[DFT (r2SCAN)] orthorhombic VCoB₃ (No. 63): unscreened plasma energy of free electrons = 3.60 eV, least unscreened plasma energy over polarisations = 2.70 eV, sunlight absorbed by an opaque piece = 43 %, daylight through a 10 nm film = 21 %, width of hyperbolic range = 0.00 eV, mean interband ε2 from 800 to 2500 nm = 37
[DFT (r2SCAN)] NbRuPd2 (Pmma): electrons per atom (filled shells, Nb 4d) = 4.0, band centre from the Fermi level (filled shells, Nb 4d) = -3.16 eV, electrons per atom (filled shells, Ru 4d) = 7.3, band centre from the Fermi level (filled shells, Ru 4d) = -2.69 eV, electrons per atom (filled shells, Pd 4d) = 9.2, band centre from the Fermi level (filled shells, Pd 4d) = -3.35 eV
[PET-OMat-S (machine-learned potential)] hexagonal SrBaNI (No. 187): bulk modulus = 37 GPa
[hybrid DFT (HSE06)] orthorhombic K₂InSb (No. 57): computed band gap = 0.18 eV
[r2SCAN+D3(BJ)] tetragonal BiTaO₄ (No. 88): mean electronic relative permittivity = 5.464, long-wavelength refractive index (mean over directions) = 2.337, birefringence (extraordinary less ordinary index) = -0.095
[r2SCAN+rVV10] monoclinic Y₆Te₂S (No. 12): reflectance (450 nm) = 37 %, reflectance (550 nm) = 46 %, reflectance (633 nm) = 49 %, reflectance (650 nm) = 49 %
[GFN1-xTB (tight binding)] orthorhombic CoSi (No. 62), +1% uniaxial strain along [010], other dimensions held (remark: doubtful: it relaxed to a cell whose proportions differ from the given one's by over 8%): lowest optical phonon at the zone centre (negative if imaginary) = 116.5 cm⁻¹
[r2SCAN+rVV10] trigonal AgUBr₆ (No. 162): electron effective mass = 6.30 m_e
[DFT (r2SCAN)] tetragonal HfCoRh₂ (No. 123): volume = 14.7 Å³/atom
[r2SCAN+U] tetragonal MnNbMoO₆ (No. 102): electron mass (in the ab plane) = 1.9 m_e, electron mass (along c) = 32 m_e
[hybrid DFT (HSE06)] AmAsO4 (I41/a): computed band gap = 3.56 eV
[DFT (r2SCAN)] orthorhombic Ca₅IrAu₂ (No. 55): permittivity at 633 nm (ε1) = -4.9, permittivity at 633 nm (ε2) = 12